Ce2UN4 (Pbam) by r2SCAN -> average Bader volume of Ce 17.9 Å^3, average Bader volume of U 15.6 Å^3, average Bader volume of N 14.1 Å^3